compound & symmetry & functional & result \\
\hline
tetragonal Sr$_{2}$HfSnO$_{6}$ & I4/m & DFT (PBEsol) & conventional cell volume 266.9 Å³; number of formula units Z 2 \\
rhombohedral CsBrF$_{2}$ & R$\bar{3}$m & DFT (r2SCAN) & cell volume V (hexagonal axes, 12 atoms) 370.9 Å³; volume per atom 30.91 Å³ \\
monoclinic AuAg$_{3}$ & C2/m & DFT (r2SCAN) & volume of the conventional unit cell 138.6 Å³; number of formula units Z 2; volume per atom 17.33 Å³ \\
hexagonal AgSn & P$\bar{6}$m2 & DFT (PBEsol) & volume of the unit cell (2 atoms) 42.78 Å³; volume per atom 21.39 Å³ \\
orthorhombic CaFeRuSiP & Imm2 & DFT (PBEsol) & volume of the unit cell 152.0 Å³; number of atoms in the cell 10 \\
monoclinic MgCdSe$_{2}$ & Cm & WC & unit cell volume 444.1 Å³; number of formula units Z 4 \\
trigonal WMoS$_{2}$Se$_{2}$ & P3m1 & SevenNet-l3i5+D3(BJ) (machine-learned potential) & cell volume V 222.3 Å³; number of formula units Z 2 \\
cubic Tl$_{2}$AgCuF$_{6}$ & Fm$\bar{3}$m & r2SCAN+rVV10 & cell volume V 596.0 Å³; number of atoms in the cell 40 \\
Al6S7 & P21/m & DFT (PBEsol) & unit cell volume 462.4 Å³; number of formula units Z 2 \\
orthorhombic lanthanum(III) sulfide & Pnma & r2SCAN+rVV10 & cell volume (Z = 4) 499.0 Å³ \\
Ti2PdC & P63/mmc & DFT (r2SCAN) & unit cell volume (8 atoms) 104.6 Å³ \\
rhombohedral MgZnHfSnO$_{6}$ & R3 & SevenNet-0 (machine-learned potential) & conventional cell volume (hexagonal axes) 352.1 Å³; number of atoms in the cell 30 \\
orthorhombic Ti$_{3}$C & Pnma & HISS & volume of the conventional unit cell 209.4 Å³; number of formula units Z 4 \\
monoclinic B$_{6}$N$_{5}$ & C2/m & DFT (r2SCAN) & cell volume 427.2 Å³; number of formula units Z 4 \\
monoclinic SnCSi & C2/m & PET-OMat-S (machine-learned potential) & conventional cell volume (12 atoms) 209.2 Å³; volume per atom 17.43 Å³ \\
rhombohedral GdOH & R$\bar{3}$m & DFT (r2SCAN) & cell volume (hexagonal axes, 18 atoms) 238.9 Å³ \\
orthorhombic RbTlMgF$_{6}$ & Imma & DFT (r2SCAN) & unit cell volume 619.6 Å³; number of formula units Z 4 \\
trigonal Tm$_{2}$TeO$_{6}$ & P321 & r2SCAN+rVV10 & cell volume (Z = 3) 349.9 Å³ \\
tetragonal Al$_{4}$As$_{3}$Sb & P$\bar{4}$m2 & DFT (PBEsol) & cell volume 195.2 Å³; number of formula units Z 1; volume per atom 24.41 Å³ \\
Ca3MgAg2 & P4/mmm & MS0 & conventional cell volume (6 atoms) 165.6 Å³ \\
monoclinic InGaP$_{2}$ & Cm & GFN1-xTB (tight binding) & cell volume (24 atoms) 577.3 Å³ \\
triclinic CuCd$_{2}$As$_{2}$O$_{8}$ & P$\bar{1}$ & SevenNet-l3i5 (machine-learned potential) & unit cell volume 189.2 Å³; number of formula units Z 1 \\
rhombohedral Mg$_{2}$Ta$_{2}$C$_{3}$ & R$\bar{3}$m & DFT (LDA) & volume of the conventional unit cell (hexagonal axes) 263.3 Å³; number of formula units Z 3; volume per atom 12.54 Å³ \\
rhombohedral In$_{2}$B$_{2}$P$_{3}$Sb & R3m & DFT (PBEsol) & unit cell volume (hexagonal axes, Z = 3) 474.8 Å³ \\